Simulation summary

Cs3NiO3 (C2/m) by r²SCAN+U → computed smallest valence-to-conduction band separation at the same k-point 1.66 eV, computed SOC-corrected band gap 1.51 eV
AlPd2 (I4/mmm), on the lattice of AlAu2 by DFT-r2SCAN (remark: without LO-TO splitting) → highest optical phonon frequency at Γ 186 1/cm
Au2InSn2 (P21/m) by DFT-r2SCAN → second-order elastic constant C46 -1.9 GPa
La2Zn5Sn (Amm2) by r²SCAN+rVV10 → ΔEf -0.5 eV/atom
Pt2ScY (P21/m), Ag_Pt (10-fold site), substituted fraction x = 1/16 by OFR2 (remark: doubtful: it includes the strain energy of another functional's geometry) → substitutional energy 1.9 eV
InNb2Pd8 (C2/m) by DFT-r2SCAN → electron occupation of the 5p subshell per indium atom 2.1, occupied In 5p band centre relative to EF -3.50 eV
rubidium rhodizonate (RbC3O3) (C2/m) by r²SCAN shifted to the HSE06 gap → computed absorption onset energy minus bandgap 0.00 eV, direct absorption onset at α = 10 μm⁻¹ 1.63 eV, ideal solar cell efficiency for a 0.5 μm thick absorber with direct absorption only 30.4 %
Tl3AsSeS3 (P63) by r²SCAN+rVV10 → selenium electric field gradient (Vzz) 43.6 ×10²¹ V/m², (Vxx − Vyy)/Vzz at the Se site 0.00, sulfur electric field gradient (Vzz) 19.4 ×10²¹ V/m², (Vxx − Vyy)/Vzz at the S site 0.14, absolute value of eQV_zz/h at the sulfur nucleus 32.5 MHz, highest S NQR frequency 16.3 MHz